Calculated properties

At the HSE level, an O vacancy ($\mathrm{Vac_{O}}$) in monoclinic VMgBiO$_{5}$ [P2$_{1}$/c] (crystallographic site 4e, x/a = 0.24, y/b = 0.03, z/c = 0.98) (remark: further charges may be stable) shows a transition level (2+/0) above E$_{v}$ of 2.72 eV and a transition level (2+/0) below E$_{c}$ of 1.67 eV.
According to r2SCAN with HSE06 band edges, Gd on Nb's site in GaNbO4 [C2/m] (remark: 4f levels left out) has a double acceptor level (-/2-) above E$_{v}$ of 2.62 eV and a double acceptor level (-/2-) below E$_{c}$ of 2.50 eV.
According to r2SCAN with HSE06 band edges, Si vacancy in BaBe2Si2O7 [Pmn21] (remark: further charges may be stable) has a double acceptor level (-/2-) above E$_{v}$ of 3.22 eV, a double acceptor level (-/2-) below E$_{c}$ of 4.42 eV, a triple acceptor level (2-/3-) above E$_{v}$ of 4.19 eV, a triple acceptor level (2-/3-) below E$_{c}$ of 3.44 eV, a transition level (3-/4-) above E$_{v}$ of 4.28 eV and a transition level (3-/4-) below E$_{c}$ of 3.35 eV.
At the r2SCAN+rVV10 with HSE06 band edges level, the O self-interstitial ($\mathrm{O_{i}}$) in rhombohedral WBi$_{6}$O$_{12}$ [R$\bar{3}$] shows a transition level (2+/0) above E$_{v}$ of 0.38 eV, a transition level (2+/0) below E$_{c}$ of 2.94 eV, an acceptor level (0/-) above E$_{v}$ of 1.03 eV, an acceptor level (0/-) below E$_{c}$ of 2.29 eV, a double acceptor level (-/2-) above E$_{v}$ of 1.81 eV and a double acceptor level (-/2-) below E$_{c}$ of 1.52 eV.
At the r2SCAN with HSE06 band edges level, a F vacancy ($\mathrm{V_{F}}$) in tetragonal Zn$_{2}$K$_{3}$F$_{7}$ [I4/mmm] (at (0, 0, 0.5) on the 2b Wyckoff position) shows a transition level (+/-) above E$_{v}$ of 4.88 eV and a transition level (+/-) below E$_{c}$ of 1.75 eV.
At the DD-RSH-CAM level, interstitial H in RbMoO3(IO3) [Pna21] shows a donor level (+/0) above E$_{v}$ of 3.33 eV and a donor level (+/0) below E$_{c}$ of 1.80 eV.
According to DD-RSH-CAM, an O vacancy ($\mathrm{V_{O}}$) in triclinic C$_{10}$H$_{12}$CdN$_{4}$O$_{4}$ [P$\bar{1}$] (Wyckoff position 2i (0.13, 0.29, 0.89)) has a transition level (2+/0) above E$_{v}$ of 2.84 eV, a transition level (2+/0) below E$_{c}$ of 3.92 eV, an acceptor level (0/-) above E$_{v}$ of 5.38 eV and an acceptor level (0/-) below E$_{c}$ of 1.38 eV.
At the r2SCAN+rVV10 with HSE06 band edges level, Se incorporated on the I sublattice ($\mathrm{Se_{I}}$) in alpha-BeI$_{2}$ [Ibam] shows a donor level (+/0) above E$_{v}$ of 0.48 eV, a donor level (+/0) below E$_{c}$ of 4.29 eV, an acceptor level (0/-) above E$_{v}$ of 1.73 eV and an acceptor level (0/-) below E$_{c}$ of 3.05 eV.